Calculated properties

ZnCuLuAs2 (space group P3m1), (0001) face
functional: DFT (r2SCAN)
remark: may be polar
surface energy: 0.7 J/m²

MnNa6Se4 (space group P6_3mc)
functional: r²SCAN+rVV10
gap slope with pressure: 63.9 meV/GPa
calculated gap slope with log volume: -1.84 eV
calculated least direct gap slope with log volume: -1.84 eV
log moment slope with log volume: 0.02
hydrostatic bulk modulus: 28.9 GPa

Hf2NbVO8F2 (space group Cm)
functional: DFT (r2SCAN)
shortest distance from Hf to its first shell of neighbours: 1.960 Å
longest distance from Hf to its first shell of neighbours: 2.154 Å

Rh2Co3 (space group Immm)
functional: DFT (r2SCAN)
states at the Fermi level per eV per atom of its element (Co 3d): 0.65
states at the Fermi level per eV per atom of its element (Rh 4d): 0.62

spinel Sc2MgSe4, mobile electrons
functional: HSE06 with spin–orbit coupling
highest power factor over relaxation time (with a coefficient of at least 100 microvolt per K, 300 K): 2.6 ×10¹⁰ W/(m K² s)
highest power factor over relaxation time (with a coefficient of at least 100 microvolt per K, 600 K): 12 ×10¹⁰ W/(m K² s)

GaAgHf4N2 (space group P-6m2)
functional: PET-MAD-S 1.6 (machine-learned potential)
volume: 16 Å³ per atom

CaAl2(CO3)2(OH)4·4H2O (space group P-1)
functional: r²SCAN+rVV10
electron density of states mass: 0.66 m_e
effective density of conduction states at 300 K: 1.3e+19 per cm³
distance to the next conduction band: 0.24 eV
hole mass: 9.3 m_e
hole density of states mass: 8.4 m_e
effective density of valence states at 300 K: 6.1e+20 per cm³

SrAgAuIn (space group R3m)
functional: DFT (r2SCAN)
formation energy: -0.5 eV per atom